Within DFT-r2SCAN, TaFeRuAl (space group F-43m) is found to have an effective mass of electrons of 0.35 m₀. Within SCAN+rVV10, MgAg2SiS4 (space group I-42m) is found to have an effective mass of electrons of 0.25 m₀. Within r²SCAN+rVV10, Cs3KTh2S6 (space group C2/m) is found to have an effective mass of electrons of 0.77 m₀. Within r²SCAN+U, MoO(PO4) (space group P-1) is found to have an effective mass of electrons of 1.90 m₀.